r2SCAN+D3(BJ) predicts that α-mercury(II) sulfide has a unit cell volume (6 atoms) of 144.9 Å³ and a volume per atom of 24.15 Å³.
rev-vdW-DF2 gives BiPbCaBa (space group Pmmm) a volume of the unit cell of 144.1 Å³ and a number of atoms in the cell of 4.
DFT-PBEsol predicts that Fr2NaH3 (space group I4/mmm) has a unit cell volume (12 atoms) of 312.1 Å³.
r2SCAN+rVV10 gives orthorhombic Ca3AsN a unit-cell volume (20 atoms) of 422.4 Å³.
PET-MAD-S 1.6+D3(BJ) (machine-learned potential) gives ordered CdSe0.75S0.25 (space group P-43m) a cell volume (8 atoms) of 219.8 Å³.
DFT-PBEsol predicts that rock-salt barium monotelluride has a unit cell volume (8 atoms) of 338.4 Å³ and a volume per atom of 42.30 Å³.
DFT-r2SCAN gives SrCu2Zn5 (space group Immm) a conventional cell volume (16 atoms) of 276.3 Å³.
DFT-HSE06 predicts that SnNi4Ag (space group F-43m) has a cell volume V (24 atoms) of 315.2 Å³.
DFT-r2SCAN predicts that WOsLiO6 (space group P321) has a unit cell volume of 275.9 Å³, a number of atoms in the cell of 27 and a volume per atom of 10.22 Å³.
DFT-r2SCAN gives Ir2Sc2B (space group C2/c) a unit-cell volume (Z = 4) of 323.6 Å³.
DFT-HSE06 gives irarsite (IrAsS) (space group P213) a unit-cell volume (Z = 4) of 193.4 Å³.
DFT-PBEsol predicts that Ga2InP3 (space group I-4m2) has a volume of the conventional unit cell (Z = 2) of 261.1 Å³.
DFT-PBEsol gives V2Zr3Si3C (space group P63/mcm) a volume of the conventional unit cell (18 atoms) of 262.4 Å³.
MACE-MPA-0 (machine-learned potential) gives ordered Mn2Ga0.5Al0.5C (space group P-6m2) a cell volume V (8 atoms) of 87.30 Å³.
DFT-HSE06 predicts that GaZn3LuO6 (space group R3m) has a unit cell volume (hexagonal axes) of 397.7 Å³, a number of atoms in the cell of 33 and a volume per atom of 12.05 Å³.
DFT-r2SCAN predicts that Al8Mg3K (space group P3m1) has a volume of the unit cell of 237.2 Å³ and a number of formula units Z of 1.
optB88-vdW gives ZnCs2Ge3Te8 (space group P212121) a unit cell volume of 2055 Å³ and a number of atoms in the cell of 56.
DFT-PBEsol predicts that CaBa5 (space group P-62m) has a volume of the conventional unit cell (6 atoms) of 326.3 Å³.
HISS gives AlGa4N2Sb3 (space group R3m) a conventional cell volume (hexagonal axes, 30 atoms) of 627.5 Å³.
SevenNet-0+D3(BJ) (machine-learned potential) gives PtSn4S10 (space group C2/m) a volume of the conventional unit cell of 641.3 Å³ and a number of formula units Z of 2.
r2SCAN+rVV10 predicts that BNH2 (space group Pmc21) has a cell volume of 70.24 Å³, a number of formula units Z of 2 and a volume per atom of 8.780 Å³.
DFT-r2SCAN gives GaZnTi (space group P-6m2) a unit cell volume (3 atoms) of 45.16 Å³.
WC gives Pt2Ta (space group Cmcm) a volume of the conventional unit cell of 191.0 Å³ and a number of formula units Z of 4.
DFT-r2SCAN gives Mg3Sb2 (space group I-42d) a cell volume of 589.6 Å³ and a number of formula units Z of 4.